Computed values

* K2Pd3Tl (R-3m, rhombohedral): r²SCAN formation enthalpy -0.19 eV atom⁻¹
* pyroxmangite (manganese(II) metasilicate) (P-1, triclinic): r²SCAN+U formation enthalpy -2.71 eV atom⁻¹; vs measured: MnSiO3 (rhodonite, P-1): formation enthalpy -1320.9 kJ/mol (298.15 K)
* Cs2RbZrOF5 (I4mm): r²SCAN formation enthalpy -3.36 eV atom⁻¹
* ThAs (Fm-3m): r²SCAN+rVV10 formation enthalpy -1.60 eV atom⁻¹
* MnIrZn2 (I4/mmm): r²SCAN formation enthalpy -0.34 eV atom⁻¹
* La2Ni4InSi3 (P-4m2, tetragonal): r²SCAN formation enthalpy -0.66 eV atom⁻¹
* SnPO3F (stannous monofluorophosphate) (P21/c, monoclinic): r²SCAN+rVV10 formation enthalpy -2.28 eV atom⁻¹
* C31H41ClCuN5O (P1, triclinic): r²SCAN+rVV10 formation enthalpy -0.12 eV atom⁻¹
* PrZn3MnN4 (C2/m): r²SCAN formation enthalpy -0.47 eV atom⁻¹
* C19H38O7 (P1): r²SCAN+rVV10 formation enthalpy -0.39 eV atom⁻¹
* BaNbRhAs2 (I-4m2, tetragonal): r²SCAN formation enthalpy -0.94 eV atom⁻¹
* TiV5Ga2 (P-4m2, tetragonal): GGA-PBEsol formation enthalpy -0.20 eV atom⁻¹
* CeCoIn5 (P4/mmm): r²SCAN formation enthalpy -0.33 eV atom⁻¹
* C2H4O6P2Sn2 (P21/c, monoclinic): r²SCAN+rVV10 formation enthalpy -1.32 eV atom⁻¹
* CaNi2F6 (P-31m, trigonal): r²SCAN+U formation enthalpy -2.94 eV atom⁻¹
* Na3YPu2S6 (C2/m, monoclinic): r²SCAN formation enthalpy -2.01 eV atom⁻¹
* Rb2NiBr5 (I4mm, tetragonal): DFT-LDA (remark: doubtful: it includes the strain energy of another functional's geometry) formation enthalpy -1.29 eV atom⁻¹
* LiAuGe2Cl6 (Pa-3, cubic): r²SCAN formation enthalpy -1.08 eV atom⁻¹
* Pb2Sb2O4BrCl (Amm2, orthorhombic): MACE-MPA-0 (machine-learned potential) formation enthalpy -1.43 eV atom⁻¹
* Ta0.233W0.767B (Cmcm, orthorhombic), statistically disordered mixed crystal: r²SCAN formation enthalpy -0.49 eV atom⁻¹
* Ba3Al2HfO8 (P-3m1, trigonal): r²SCAN formation enthalpy -3.35 eV atom⁻¹
* AuIn2Ag2Sb (R-3m, rhombohedral): optPBE-vdW formation enthalpy -0.02 eV atom⁻¹
* Sc2NiRh (Fm-3m): r²SCAN formation enthalpy -0.75 eV atom⁻¹
* spinel LiTi2O4 (Fd-3m): PBE+D3 formation enthalpy -2.90 eV atom⁻¹